Simulation summary

Within r²SCAN with HSE06's shift, a-GeSe (atomic ratio Ge:Se = 41:59) (remark: a learned potential made the glass) is found to have a refractive index at 1550 nm of 2.873.
Within r2SCAN meta-GGA, rhombohedral Ba3 O9 Rh2 Ru1 (space group R3m) is found to have an energy of formation of -1.95 eV per atom.
amorphous GeO2 was studied in r²SCAN+rVV10 (remark: a learned potential made the glass), where its harmonic heat capacity (100 K) equals 0.223 J/(g K), its harmonic heat capacity (150 K) equals 0.319 J/(g K), its harmonic heat capacity (200 K) equals 0.393 J/(g K), its harmonic heat capacity (250 K) equals 0.453 J/(g K), its harmonic heat capacity (300 K) equals 0.501 J/(g K) and its harmonic heat capacity (400 K) equals 0.568 J/(g K).
tetragonal Ge1 V3 (space group P4/mmm) was studied in r2SCAN meta-GGA, where its unscreened plasma energy of free electrons equals 3.28 eV, its lowest plasmon equals 20.50 eV, its sunlight absorbed by an opaque piece equals 41 %, its daylight through a 10 nm film equals 15 %, its width of hyperbolic range equals 0.00 eV and its mean interband ε2 from 800 to 2500 nm equals 43.
orthorhombic As1 Cd3 Cl3 (space group Pnma) was studied in r²SCAN+rVV10, where its shear modulus equals 11 GPa and its Young's modulus equals 29 GPa.
I-phase copper(I) tetrathiomolybdate was studied in r²SCAN+rVV10, where its isochoric specific heat at 298 K equals 0.438 J/(g K).
Tl3V2Cl9 (space group Cm) was studied in r²SCAN+U+rVV10, where its other spins edge below the valence band top equals 0.11 eV and its other spins edge above the conduction band bottom equals 0.03 eV.
Within PET-MAD-S 1.6 (machine-learned potential), orthorhombic Ag2 Cd1 Cs1 F5 (space group Immm) is found to have a volume of 17.4 Å³ per atom.
Within r²SCAN+rVV10, monoclinic C12H12N2O2 (space group P2_1/c) is found to have a shear modulus of 7.5 GPa, a Young's modulus of 19.2 GPa, a Poisson ratio of 0.28, a density of 1.52 g/cm³, a hydrostatic bulk modulus of 14.0 GPa and a universal anisotropy index of 2.0.
Mg on Sn's site in inverse spinel Mg2SnO4 (space group Imma) was studied in r²SCAN with HSE06 band edges (remark: further charges may be stable), where its zero phonon line (electron capture at charge -1) equals 2.41 eV, its relaxation energy (electron capture at charge -1) equals 0.68 eV, its mean phonon energy (electron capture at charge -1) equals 61 meV, its lower bound on the Huang Rhys factor (electron capture at charge -1) equals 11.1, its classical barrier to nonradiative capture (electron capture at charge -1) equals 1.10 eV and its emission peak if radiative (electron capture at charge -1) equals 1.73 eV.
Within r²SCAN+rVV10, orthorhombic Ge1 Te3 (space group Pmm2) is found to have a permittivity at 633 nm (ε1) of -9.3 and a permittivity at 633 nm (ε2) of 21.
chalcopyrite CuAlSe2 (space group I-42d) was studied in r2SCAN meta-GGA, where its band edge's slope at 300 K (valence edge at a fixed lattice) equals 0.01 meV/K, its band edge's zero point shift (valence edge at a fixed lattice) equals 23 meV and its band edge's shift at 300 K (valence edge at a fixed lattice) equals 20 meV.
Within r²SCAN shifted to the HSE06 gap, hexagonal Ba4 O9 Ta2 (space group P6_3/m) is found to have a refractive index at 589 nm (across c) of 1.96 and a refractive index at 589 nm (along c) of 1.89.
Within r²SCAN+SOC, trigonal Al2 Nb1 O9 Sr3 (space group P-3m1) is found to have a density of states within about 0.4 eV of the Fermi level of 0.342 states/eV per atom.
Within r2SCAN meta-GGA, HfCoSn (space group P-62m) is found to have a density of 11.44 g/cm³, an energy above competing phases of 13 meV/atom, a cohesive energy of 5.16 eV/atom and a states at Fermi level of 0.21 per eV per atom.
amorphous Si57Y27Al16 oxide was studied in r²SCAN+rVV10 (remark: a learned potential made the glass; this method failed its lab check; its conductivities tend to be low), where its Allen-Feldman thermal conductivity at 300 K equals 0.810 W/(m K) and its thermal diffusivity at 300 K equals 0.399 mm²/s.